Calculations on ZnBeTe₂ (space group I4̄2d, #122) (temperature: 300) with Boltzmann equation in the hybrid HSE06 yield a Tr(κph)/3 at 300 K at the HSE06 level of 16.12 W m-1 K-1, a phonon thermal conductivity κph in the direction where it is lowest, from the Boltzmann equation with HSE06 at 300 K of 15.43 W m-1 K-1, a ratio of κL along the most conductive direction to that along the least conductive at 300 K (Boltzmann transport, HSE06) of 1.07, a mean ratio of phonon linewidth to phonon frequency at 300 K from the Boltzmann equation with HSE06 force constants of 0.49 % and an off-diagonal share of the lattice thermal conductivity at 300 K in an HSE06 BTE calculation of 0.85 %.